Calculated properties

PET-OMat-S (machine-learned potential) predicts that BaAuGe (barium gold germanide) in No. 187 has a lowest optical phonon at the zone centre (negative if imaginary) of 54.76 cm⁻¹.

DFT-HSE06 predicts that Mg11Al2O2(NH)2(CN2)9Cl2 in No. 164 has a calculated band gap of 0.57 eV.

MACE-MPA-0 (machine-learned potential) predicts that Li2CdSnBr6 (lithium cadmium tin bromide) in No. 146 ((10-10) in-plane biaxial strain of -1.5%) has a lowest optical phonon at the zone centre (negative if imaginary) of 45.27 cm⁻¹.

DFT-r2SCAN predicts that the 119Sn Mössbauer spectrum of NiPtSnO6 in P42nm has an isomer shift against CaSnO3 or SnO2 (Sn) of 0.22 mm/s, a quadrupole splitting (Sn) of -0.67 mm/s, a field gradient Vzz (Sn) of 8.03 ×10²¹ V/m² and a field gradient's asymmetry (Sn) of 0.23.

HISS gives Fe3B in Pnma (+1% biaxial strain in the (010) plane) a net magnetic moment of 1.94 μB/atom.

r2SCAN+rVV10 gives TlIBr2 in No. 166 a field gradient Vzz (Tl) of 1.80 ×10²¹ V/m², a field gradient's asymmetry (Tl) of 0.00, a field gradient Vzz (I) of 180 ×10²¹ V/m², a field gradient's asymmetry (I) of 0.00, a quadrupole coupling size (I) of 2987 MHz and a highest NQR line (I) of 896 MHz.

DFT-r2SCAN gives Pt5Cu2Al in Pbam an interband ε2 (3 eV) of 11 and an interband ε2 (5 eV) of 5.6.

DFT-r2SCAN predicts that ordered Sr0.5Ca0.5RuO4 in No. 164 has a mean Bader charge (Sr) of 1.70 e, a mean Bader charge (Ca) of 1.66 e, a mean Bader charge (Ru) of 2.13 e and a mean Bader charge (O) of -0.95 e.

optB86b-vdW gives rock-salt TiN in No. 225 a longitudinal speed of sound of 10.1 km/s, a transverse speed of sound of 6.00 km/s and a Debye temperature of 933 K. When TiN (Fm-3m) is measured, the longitudinal speed of sound is 9.4 km/s (Brillouin scattering), the transverse speed of sound is 5.72 km/s (Brillouin scattering) and the Debye temperature is 636 K (B1, calorimetric, computed per mole of metal atoms only, low-temperature specific heat).

r2SCAN+rVV10 gives kurnakovite (MgB3O3(OH)5·5H2O) a mean Bader basin volume (Mg) of 4.6 Å³, a mean Bader basin volume (H) of 1.7 Å³, a mean Bader basin volume (B) of 1.3 Å³ and a mean Bader basin volume (O) of 15.7 Å³.

DFT-r2SCAN predicts that the (100) surface plane of Nb4CrSi3 (niobium chromium silicide) in No. 140 (outermost layer Nb, subsurface Si) has a tensile surface stress averaged over directions of 3.3 N/m.

DD-RSH-CAM gives selenium at the antimony position in Ca5Al2Sb6 (calcium aluminum antimonide) in No. 55 (Wyck. 4h, x/a = 0.16, y/b = 0.09, z/c = 0.5) (remark: further charges may be stable) a transition level above valence band (+1/0) of 0.60 eV and a transition level below conduction band (+1/0) of 0.02 eV.

r2SCAN+rVV10 gives C2H6MnO6P2 in P-1 (at 300 K) a frequency below which heat is carried in 100 nm grains (50%) of 57 cm-1 and a frequency below which heat is carried in 100 nm grains (90%) of 156 cm-1.

DFT-r2SCAN predicts that the Ba-Ag-Sn compound BaAg3Sn in No. 107 has a states at Fermi level with spin-orbit coupling of 0.36 per eV per atom.

r2SCAN+rVV10 with HSE06 band edges gives a CdO(100)/GaP(100) junction a valence offset (film less substrate) of -1.20 eV and a conduction offset (film less substrate) of -2.54 eV.

the study of doping limits (r2SCAN+rVV10, against HSE06's band edges) predicts that Cu3TaTe2Se2 in No. 35 has a n-type doping limit below the conduction-band bottom of 0.39 eV, a p-type doping limit above the valence-band top of -0.34 eV and a lower doping limit of -0.34 eV.

DFT-HSE06 gives LaNI in No. 12 a calculated band gap of 1.26 eV.

derived from diffusion Monte Carlo on cohesion (with LDA's fixed nodes) and from the RPA on formation and cohesion (on r2SCAN's orbitals) predicts that anti-Ruddlesden–Popper Ca4As2O in I4/mmm has a shortfall of the RPA's cohesive energy of 0.25 eV per atom.

DFT-r2SCAN gives Sr2MgRuO6 (strontium magnesium ruthenium oxide) in No. 225 a mean Bader charge (Sr) of 1.64 e, a mean Bader charge (Mg) of 1.76 e, a mean Bader charge (Ru) of 2.26 e and a mean Bader charge (O) of -1.22 e.

rVV10 gives C10H10Cl2HgN6O2 in No. 2 (under an applied pressure of 1.5 GPa) (remark: doubtful) a hole mass (harmonic mean over directions) of 1.635 m_e.

Boltzmann equation in r2SCAN+rVV10 gives ordered InSe0.75S0.25 in No. 186 a share of the lattice thermal conductivity that is tunnelling between modes at 300 K by the Boltzmann equation in r2SCAN of 1.00 %, a ratio of the best direction's lattice thermal conductivity to the worst's at 300 K by the Boltzmann equation in r2SCAN of 13.12, a lattice thermal conductivity in its worst direction at 300 K by the Boltzmann equation in r2SCAN of 0.85 W/(m K), a mean width of the phonons, as a share of their frequency, at 300 K by the Boltzmann equation in r2SCAN of 0.80 % and a mean lattice thermal conductivity at 300 K by the Boltzmann equation in r2SCAN of 7.68 W/(m K).

r2SCAN+rVV10 predicts that a film of Nb(110) on SrO2(001) (remark: this method failed a lab check: work of separation) has a work of separation of 6.83 J/m².

r2SCAN with HSE06 band edges gives Si on Al's site in ZnInAlO4 in Cmcm (in the growth that favours it most) a formation energy with Fermi level in mid gap of -1.24 eV.

DFT-HSE06 gives K2YAcSe4 (potassium yttrium actinium selenide) in No. 10 a calculated band gap of 2.94 eV.

r2SCAN+rVV10 gives CsRbPdSe2 in Imm2 a nearest neighbours (Pd–Se) of 2.50 Å, a nearest neighbours (Rb–Se) of 3.53 Å and a nearest neighbours (Cs–Se) of 3.55 Å.

DFT-HSE06 predicts that Sb3AsO6 in No. 198 has a net magnetic moment of 0.00 μB/atom.

DFT-r2SCAN gives ZnVO3F in No. 11 a distance to the next valence band of 0.00 eV.

DFT-r2SCAN gives ZrTi2WC4 in C2/m a formation energy of -0.79 eV/atom.

DFT-r2SCAN gives the amorphous B2O3/GaSb heterojunction (remark: a learned potential made the glass; this method failed its lab check) an insulator density of 1.553 g/cm³ and an insulator's optical permittivity of 1.930.

MACE-MPA-0 (machine-learned potential) predicts that ordered Mg0.5Hg0.25Zn0.25Te0.5S0.5 in No. 42 has a shear modulus (Hill average) of 15.94 GPa, a Young's modulus (Hill average) of 42.25 GPa, a highest zone-centre vibration of the computed cell of 290.0 cm⁻¹, an energy of mixing from Mg2HgZnS4 and Mg2HgZnTe4 in the I-42m structure of 37.81 meV/atom, a Poisson's ratio (Hill average) of 0.325 and a longitudinal speed of sound in a polycrystal of 3.659 km/s.

DFT-r2SCAN gives ScCo2 in Fd-3m (no spin) a shear modulus of 71.6 GPa and a Young's modulus of 189 GPa.

MS2 predicts that CaYSeS in No. 160 has a density of states within about 0.2 eV of the Fermi level of 0.348 states/eV per atom and a mean Fermi velocity of 6.243 10⁵ m/s.